Calculated properties

Within PBEsol+DMFT, ZrNi2As2 (I4/mmm) is found to have an electronic heat capacity coefficient γ of 6.240 mJ/(mol K²).
Within PBEsol+DMFT, monoclinic FeLaGe₂ (P2₁/m) is found to have an electronic heat capacity coefficient γ of 6.004 mJ/(mol K²).
Within PBEsol+DMFT, rhombohedral Al₄TiIr₂ (R3̄m) is found to have an electronic heat capacity coefficient γ of 5.964 mJ/(mol K²).
Within PBEsol+DMFT, monoclinic Nb₉Ta₂ (C2/m) is found to have an electronic heat capacity coefficient γ of 40.90 mJ/(mol K²).
monoclinic VCu₂Te₃ (P2₁/m) was studied in PBEsol+DMFT, where its electronic heat capacity coefficient γ equals 55.548 mJ/(mol K²).
cubic PtV (Pm3̄m) was studied in PBEsol+DMFT, where its electronic heat capacity coefficient γ equals 31.24 mJ/(mol K²).
Within PBEsol+DMFT, Ti2NbMoSe8 (Cm) (+1.5% biaxial strain in the (100) plane, other dimensions held) is found to have an electronic heat capacity coefficient γ of 38.05 mJ/(mol K²).
tetragonal Al₄NiCoIr₂ (P4mm) was studied in PBEsol+DMFT, where its electronic heat capacity coefficient γ equals 16.920 mJ/(mol K²).
KTi3O6 (P21/m) was studied in PBEsol+DMFT (remark: doubtful: the result may have an error that comes from the set-up or the analysis), where its electronic heat capacity coefficient γ equals 11.70 mJ/(mol K²).
Within PBEsol+DMFT, trigonal Mg₃Co₂ (P3̄m1) (using the Co₂In₃ cell parameters) is found to have an electronic heat capacity coefficient γ of 37.225 mJ/(mol K²).
orthorhombic Al₃Ni₃Co₂ (Amm2) was studied in PBEsol+DMFT, where its electronic heat capacity coefficient γ equals 44.416 mJ/(mol K²).
hexagonal NiScGe (P6₃mc) (using the ScNiSn cell parameters) was studied in PBEsol+DMFT, where its electronic heat capacity coefficient γ equals 9.972 mJ/(mol K²).
Within PBEsol+DMFT, tetragonal W₄Nb₃Ta (I4mm) is found to have an electronic heat capacity coefficient γ of 11.352 mJ/(mol K²).
A (112̄0) slab of hexagonal RuLa (P6₃/mmc) (4.9-Å-thick slab) was studied in PBEsol+DMFT, where its electronic heat capacity coefficient γ equals 4.178 mJ/(mol K²).
Within PBEsol+DMFT, tetragonal CoFe₃S₄ (I4̄2m) is found to have an electronic heat capacity coefficient γ of 9.104 mJ/(mol K²).
NbMo3Se7Te (P3m1) (+2% biaxial strain in the (0001) plane) was studied in PBEsol+DMFT, where its electronic heat capacity coefficient γ equals 8.72 mJ/(mol K²).
tetragonal Al₄Mo (I4/m) was studied in PBEsol+DMFT, where its electronic heat capacity coefficient γ equals 7.980 mJ/(mol K²).
trigonal Mo₄VS₄Se₆ (P3m1) was studied in PBEsol+DMFT, where its electronic heat capacity coefficient γ equals 19.89 mJ/(mol K²).
Within PBEsol+DMFT, cubic GaFe (Pm3̄m) (remark: doubtful: the result may owe much to the strain of another method's geometry) is found to have an electronic heat capacity coefficient γ of 17.694 mJ/(mol K²).
Within PBEsol+DMFT, tetragonal Ru₂NdP₂ (I4/mmm) (remark: not the ground state) is found to have an electronic heat capacity coefficient γ of 5.830 mJ/(mol K²).
Within PBEsol+DMFT, cubic Co₂Si (Fm3̄m) (under biaxial strain of +2% in the (001) plane) is found to have an electronic heat capacity coefficient γ of 17.931 mJ/(mol K²).
orthorhombic Mn₂C (Pnnm) (ε_[010] = +1.6%, uniaxial) was studied in PBEsol+DMFT, where its electronic heat capacity coefficient γ equals 24.279 mJ/(mol K²).
Within PBEsol+DMFT, PdNi6Au3Sn2 (P-3m1) is found to have an electronic heat capacity coefficient γ of 27.11 mJ/(mol K²).
Within PBEsol+DMFT, PdSe2 (Pnnm) is found to have an electronic heat capacity coefficient γ of 4.521 mJ/(mol K²).